Simulation summary

DFT (PBE) run on C4Nb3Ta in Pm-3m finished: cell volume = 89.98 Å³, number of atoms in the cell = 8
PET-OMat-S (machine-learned potential) run on InKMo2O8 in P-3m1 finished: unit cell volume = 224.7 Å³, number of formula units Z = 1
r2SCAN+U run on Al2Mo4O9 in C2/m finished: cell volume V = 352.8 Å³, number of atoms in the cell = 30, volume per atom = 11.76 Å³
MACE-MPA-0 (machine-learned potential) run on CdTe5Zn4 in P3m1 finished: volume of the conventional unit cell (20 atoms) = 624.1 Å³
r2SCANh run on Be2O3Zn in Cc finished: conventional cell volume = 196.6 Å³, number of atoms in the cell = 24
r2SCAN meta-GGA run on S3Yb2 in Pnma finished: unit cell volume = 419.0 Å³, number of formula units Z = 4
TM run on AlHfInNb in P4mm finished: unit cell volume (Z = 1) = 74.58 Å³
r2SCAN+D3(BJ)-ATM run on AlBiO3 in P4mm finished: volume of the conventional unit cell (5 atoms) = 58.32 Å³
DFT (PBE) run on ILaSe in Pmmn finished: unit-cell volume = 279.1 Å³, number of atoms in the cell = 6, volume per atom = 46.52 Å³
DFT (PBE) run on O8Ti3Zr in P2 finished: unit cell volume = 132.3 Å³, number of atoms in the cell = 12, volume per atom = 11.03 Å³
MACE-MPA-0 (machine-learned potential) run on K2NbO6Ta in Pm finished: unit cell volume = 134.1 Å³, number of formula units Z = 1
DFT (PBEsol) run on K2CdThTe2S2 in P2/m finished: volume of the conventional unit cell (Z = 1) = 249.6 Å³, volume per atom = 31.19 Å³